Simulation summary

When MnAsSe [Pmn21] is calculated with r2SCAN, the site-averaged Mn spin moment (incl. induced contributions) is 3.8 μ_B.
When the cubic CoCr2O4 (110)/orthorhombic LaScO3 (001) interface is calculated with r2SCAN+rVV10 with HSE06 band edges, the band offset VBM(CoCr2O4) − VBM(LaScO3) is 1.03 eV and the band offset CBM(CoCr2O4) − CBM(LaScO3) is -0.95 eV.
When LiC3O3N3H3Cl [R3m] is calculated with r2SCAN+rVV10, the H 1s orbital occupancy per atom is 0.5, the DOS-weighted average of E − E_VBM over occupied H 1s states is -7.09 eV, the Cl 3p orbital occupancy per atom is 5.7 and the DOS-weighted average of E − E_VBM over occupied Cl 3p states is -0.39 eV.
We ran r2SCAN+U shifted to the HSE06 gap on Cu2Fe3VP6O24 [P1] and found that its calculated absorption onset relative to the band gap is 0.07 eV, its E_onset (direct absorption, α = 10/μm) is 3.16 eV, its coefficient of direct absorption for 589 nm light is 0.00 per μm and its ideal solar cell efficiency for a 0.5 μm thick absorber with direct absorption only is 12.3 %.